Simulation summary

Task: estimate the r²SCAN+rVV10 with HSE06 band edges result for Bi on S's site in AcBi3S6 (space group P21/m) (site 2e at 0.1 0.25 0.93, in the growth that favours it most) (remark: further charges may be stable).
Answer: charge-state +3 formation energy (EF at the VB maximum) -0.45 eV, charge-state +2 formation energy (EF at the VB maximum) 0.47 eV, charge-state +1 formation energy (EF at the VB maximum) 0.99 eV, charge-state 0 formation energy (EF at the VB maximum) 1.60 eV and charge-state -1 formation energy (EF at the VB maximum) 2.44 eV

Q: What does r²SCAN with HSE06 band edges give for Mg on Cu's site in AgCu2SbS4 (space group I-42m) (in the growth that favours it most) (remark: further charges may be stable)?
A: The charge-state +1 formation energy (EF at the VB maximum) is 0.18 eV.

Q: What does r²SCAN with HSE06 band edges give for the La_Sr defect in orthorhombic BaSr2O3 (barium strontium oxide) (space group Immm) (in the growth environment that most promotes this defect)?
A: The charge-state +1 formation energy (EF at the VB maximum) is -3.41 eV and the charge-state 0 formation energy (EF at the VB maximum) is 0.50 eV.

Task: estimate the r²SCAN with HSE06 band edges result for Mg on La's site in La2Si2O7 (space group P1) (site 1a at 0.06 0.53 0.48, in the growth that favours it most) (remark: further charges may be stable).
Answer: charge-state +1 formation energy (EF at the VB maximum) 2.45 eV, charge-state 0 formation energy (EF at the VB maximum) 2.38 eV and charge-state -1 formation energy (EF at the VB maximum) 3.56 eV

Q: What does r²SCAN+rVV10 with HSE06 band edges give for In on Sn's site in ZrSnS3 (space group Pnma) (in the growth that favours it most)?
A: The charge-state +1 formation energy (EF at the VB maximum) is 0.26 eV, the charge-state 0 formation energy (EF at the VB maximum) is 0.87 eV and the charge-state -1 formation energy (EF at the VB maximum) is 1.61 eV.

Task: estimate the r²SCAN with HSE06 band edges result for the O_N defect in tetragonal BeCN2 (space group I-4m2) (host decomposition products as atomic reservoirs).
Answer: charge-state +1 formation energy (EF at the VB maximum) 1.01 eV, charge-state 0 formation energy (EF at the VB maximum) 3.54 eV, charge-state -1 formation energy (EF at the VB maximum) 5.44 eV, charge-state -2 formation energy (EF at the VB maximum) 9.90 eV and charge-state -3 formation energy (EF at the VB maximum) 14.85 eV

Q: What does r²SCAN with HSE06 band edges give for the F_O defect in triclinic BaV8O21 (barium vanadium oxide) (space group P-1) (2i, frac. coords. 0.32 0.69 0.74, growth conditions minimizing the defect's E_form) (remark: further charges may be stable)?
A: The charge-state +1 formation energy (EF at the VB maximum) is -2.34 eV.

Q: What does r²SCAN+rVV10 with HSE06 band edges give for Ca vacancy in Ca3AsCl3 (space group Pm-3m) (in the growth that favours it most) (remark: further charges may be stable)?
A: The charge-state -1 formation energy (EF at the VB maximum) is 3.04 eV and the charge-state -2 formation energy (EF at the VB maximum) is 4.54 eV.

Q: What does r²SCAN+rVV10 with HSE06 band edges give for the Te_Ge defect in α-germanium monotelluride (space group R3m) (in the growth environment that most promotes this defect) (remark: further charges may be stable)?
A: The charge-state +2 formation energy (EF at the VB maximum) is 0.70 eV, the charge-state +1 formation energy (EF at the VB maximum) is 0.91 eV and the charge-state 0 formation energy (EF at the VB maximum) is 1.12 eV.

Q: What does r²SCAN with HSE06 band edges give for the Mn_Cu defect in monoclinic NdCuS2 (neodymium copper sulfide) (space group P21/c) (in the growth environment that most promotes this defect)?
A: The charge-state -1 formation energy (EF at the VB maximum) is 3.69 eV and the charge-state -2 formation energy (EF at the VB maximum) is 6.08 eV.

Q: What does r²SCAN with HSE06 band edges give for Li on Sr's site in SrCaO2 (space group I41/amd) (in the growth that favours it most) (remark: further charges may be stable)?
A: The charge-state +1 formation energy (EF at the VB maximum) is 1.91 eV, the charge-state 0 formation energy (EF at the VB maximum) is 1.65 eV and the charge-state -1 formation energy (EF at the VB maximum) is 2.60 eV.

Task: estimate the r²SCAN with HSE06 band edges result for the Br_S defect in tetragonal ZrP2S6 (space group P42/m) (Wyckoff position 8k (0.21, 0.31, 0.18), at the defect's most favourable chemical potential limit).
Answer: charge-state +1 formation energy (EF at the VB maximum) -0.12 eV and charge-state -1 formation energy (EF at the VB maximum) 3.44 eV